F5InZn (#15) by DFT-r2SCAN → mean Bader basin volume (Zn) 9.3 Å³, mean Bader basin volume (In) 11.2 Å³, mean Bader basin volume (F) 15.4 Å³
Ag3GaIn4Sr2 (#115) by DFT-r2SCAN → unscreened plasma energy of free electrons 5.19 eV, least unscreened plasma energy over polarisations 4.06 eV, lowest plasmon 10.73 eV, plasmonic quality −ε1/ε2 at 633 nm 0.92, sunlight absorbed by an opaque piece 32 %, daylight through a 10 nm film 35 %
InScY4 (#11) by DFT-r2SCAN → resistivity times mean free path along worst axis 43.3 ×10⁻¹⁶ Ω m², spin polarisation of current -7 %
Ga2Ir2MgY (#164) by DFT-HSE06 → lowest optical phonon at the zone centre (negative if imaginary) 80.06 cm⁻¹
CdO7S2 (#14), calculated at 300 K by DFT-r2SCAN → cubic forces at classical thermal displacements percent of harmonic 13
SiO2 (001) [P4_12_12] deposited on CaZn2P2 (0001) by r²SCAN+rVV10 with HSE06 band edges → valence offset (film less substrate) -4.22 eV, conduction offset (film less substrate) 1.83 eV
Ba3ClInS4 (#140) by DFT (LDA) → formation energy -1.92 eV per atom
Zr2Ga3 (Fdd2), (100) surface, ending in ZrGa over Ga by DFT-r2SCAN → work function 3.87 eV
BBeCN3 (#176) by a calculation of effective masses (r²SCAN on HSE06's structure, without spin-orbit coupling) → distance from the electrons' edge to the other spin's 0.00 eV, electrons' distance to the next band at their edge 0.55 eV, holes' least distance to the next band, among the states near their edge 0.00 eV, hole mass in the lightest direction 0.97 mₑ, hole mass in the heaviest direction 35.65 mₑ, distance from the holes' edge to the other spin's 0.00 eV
BaCuO4 (#2) by r²SCAN shifted to the HSE06 gap → refractive index at long wavelengths 2.14, electronic permittivity 4.60, refractive index at 589 nm 2.34, birefringence at long wavelengths 0.609, birefringence at 589 nm 0.787, onset of direct absorption at 1 per μm 2.70 eV
O7Sm3Ta (#63) by DFT-r2SCAN → distance to the next valence band 0.04 eV
C2H8NNaO6P2 (#2) by r²SCAN+rVV10 → bulk over shear modulus 2.03, longitudinal sound speed 4.88 km/s, transverse sound speed 2.66 km/s, mean sound speed 2.97 km/s, Debye temperature 421 K, minimum lattice thermal conductivity 1.3 W/(m K)
Ag2O6PV (#12) by DFT-r2SCAN → electron density of states mass 13 m_e, effective density of conduction states at 300 K 1.1e+21 per cm³, distance to the next conduction band 0.07 eV, hole mass 6.4 m_e, hole density of states mass 6.2 m_e, effective density of valence states at 300 K 3.9e+20 per cm³
CaSe6Sn5 (#12), hole-type charge carriers by r²SCAN + spin-orbit coupling (remark: The undoped crystal's own electrons and holes change the coefficient by 10 μV/K or more up to 10¹⁹ per cm³ at 600 K and up to 10¹⁹ at 900 K, and the second set's often at heavier doping and lower temperature too. Those values hang on the gap, and on giving electrons and holes the same relaxation time. r2SCAN usually makes a gap too narrow. HSE06 gives these bands a gap of 0.35 eV) → Seebeck coefficient at 600 K (doping 1e+18 per cm³) 158 μV/K, Seebeck coefficient at 600 K (doping 1e+19 per cm³) 292 μV/K, Seebeck coefficient at 600 K (doping 1e+20 per cm³) 162 μV/K, Seebeck coefficient at 600 K (doping 1e+21 per cm³) 63 μV/K
AgGaO8S2 (#12) by DFT-r2SCAN → electronic permittivity 2.84, ionic permittivity 5.21, refractive index 1.68, birefringence 0.037, reflectance below the gap 0.065, electronic polarisability 13.4 Å³ per formula unit
CrEuO8P2 (#15) by r²SCAN+U → field gradient Vzz (Cr) -5.04 ×10²¹ V/m², field gradient's asymmetry (Cr) 0.62, quadrupole coupling size (Cr) 18.3 MHz, highest NQR line (Cr) 9.71 MHz
Au3FrRb2 (#123) by DFT-r2SCAN → electron effective mass 0.25 electron masses
Br2Hg3Te2 (#199), hole-type charge carriers by HSE06 + spin-orbit coupling → Seebeck coefficient at 900 K (doping 1e+18 per cm³) 822 μV/K, Seebeck coefficient at 900 K (doping 1e+19 per cm³) 624 μV/K, Seebeck coefficient at 900 K (doping 1e+20 per cm³) 425 μV/K, Seebeck coefficient at 900 K (doping 1e+21 per cm³) 226 μV/K
MgRhSc2 (#123) by DFT-PBEsol → volume 19.6 Å³ per atom
Sc7Ge2Te2 (Imm2) by DFT-PBEsol → density 4.99 g/cm³, energy above competing phases 43 meV/atom, states at Fermi level 1.02 per eV per atom
OZn, geometry optimized with r2SCAN by DD-r²SCANH with spin-orbit coupling → computed least direct gap 3.32 eV; vs experiment: band gap 3.37 eV (wurtzite, bulk)
Fm-3m LaS(100) on P4/nmm AgLaOS(102) by r²SCAN+rVV10 → shortest distance across 2.39 Å, interface dipole -0.733 eV
CsI6SnY (#149) by r²SCAN + spin-orbit coupling → valence spin splitting 120 meV, conduction spin splitting 150 meV
tetragonal NbO4Y (#88) by DFT-r2SCAN → formation energy -3.46 eV per atom